Computed values

| formula | space group | method | result |
|---|---|---|---|
| Hg3Cd8MoTe12 | P1, No. 1 | r2SCAN+rVV10 | unit cell volume 826.8 Å³; number of formula units Z 1 |
| Rh3Sb2Te6 | R-3, No. 148 | r2SCAN meta-GGA | conventional cell volume (hexagonal axes) 826.3 Å³; number of atoms in the cell 33; volume per atom 25.04 Å³ |
| CuIrNi2Al4 | Pmm2 | MACE-MPA-0 (machine-learned potential) | cell volume V 101.8 Å³; number of atoms in the cell 8 |
| CsAgNpBr5 | C2/c, No. 15 | r2SCAN+U | volume of the unit cell 1278 Å³; number of atoms in the cell 32 |
| CO2 | Pna21 | SevenNet-0 (machine-learned potential) | unit-cell volume 92.33 Å³; number of atoms in the cell 12; volume per atom 7.694 Å³ |
| Li4MgTe3 | P-43m, No. 215 | r2SCAN+rVV10 | unit cell volume 227.2 Å³; number of formula units Z 1 |
| Al3In3P4As2 | P3m1, No. 156 | r2SCAN meta-GGA | unit cell volume 285.9 Å³; number of formula units Z 1 |
| Ba3Mg2ZnCu6 | C2/m, No. 12 | PET-OMAD-S (machine-learned potential) | unit cell volume 559.9 Å³; number of formula units Z 2 |
| ordered In0.5Ga0.5N | P3m1, No. 156 | PET-MAD-S 1.6 (machine-learned potential) | cell volume (4 atoms) 53.77 Å³ |
| Zr3TiN | Pm-3m, No. 221 | HSEsol+SOC | conventional cell volume (5 atoms) 88.24 Å³ |
| ordered Pd3Zn0.5Hg0.5 | P-6m2, No. 187 | DFT-LDA | conventional cell volume (8 atoms) 116.7 Å³ |
| ZrMnRhGe | F-43m | revPBE0 | cell volume 235.6 Å³; number of formula units Z 4 |
| Re2B | P-3m1, No. 164 | r2SCANh | cell volume V 35.79 Å³; number of atoms in the cell 3 |
| ordered Hg0.5Zn0.5S | R3m, No. 160 | DFT (PBEsol) | volume of the unit cell (hexagonal axes) 266.5 Å³; number of atoms in the cell 12 |
| La2CeO5 | R-3m | r2SCAN meta-GGA | unit cell volume (hexagonal axes, 24 atoms) 367.0 Å³ |
| AuGaSTe | I212121 | PET-OMAD-S (machine-learned potential) | unit cell volume (Z = 4) 397.9 Å³ |
| VMo2CrN4 | P-6m2, No. 187 | DFT (PBEsol) | unit-cell volume 71.44 Å³; number of formula units Z 1 |
| ordered Sn0.25Si0.25Ge0.5 | Pmm2, No. 25 | AM05 | conventional cell volume (4 atoms) 100.6 Å³ |
| Er4SiSe3 | I4/mmm, No. 139 | r2SCAN+rVV10 | volume of the unit cell 367.7 Å³; number of formula units Z 2; volume per atom 22.98 Å³ |
| Hf2TaSe6 | R-3 | rev-vdW-DF2 | cell volume (hexagonal axes, 27 atoms) 636.7 Å³ |
| ScReC2 | P6_3/mmc, No. 194 | DFT (PBE) | unit cell volume (8 atoms) 86.32 Å³ |
| NdBiBr | P4/nmm, No. 129 | r2SCAN+rVV10 | unit cell volume 184.0 Å³; number of atoms in the cell 6; volume per atom 30.66 Å³ |
| SrIrO3 | Imma, No. 74 | PET-OMat-S (machine-learned potential) | unit cell volume (20 atoms) 253.4 Å³; volume per atom 12.67 Å³ |
| Pd8Ga | I4/mmm, No. 139 | GFN1-xTB (tight binding) | unit cell volume 277.3 Å³; number of atoms in the cell 18 |